Computed values

Within N12, the (101) surface of LaAu<sub>2</sub>Ag<sub>2</sub> in I4/mmm (thickness t = 11.5 Å) is found to have a D(E) averaged from about 0.2 eV below to about 0.2 eV above E<sub>F</sub> of 0.509 states/eV per atom.
Within r2SCAN, the point defect Mg<sub>Nb</sub>[0] in Mg<sub>2</sub>NbIr in F-43m (64-site supercell) is found to have a mean radial displacement of the defect's first coordination shell (positive outward) of 0.052 Å and a greatest distance moved by any host atom of 0.171 Å.